Simulation summary

According to r²SCAN, Ru-99 Moessbauer spectrometry of CoRu5Al6 [#71] has a mean isomer shift against Ru metal of -0.37 mm/s.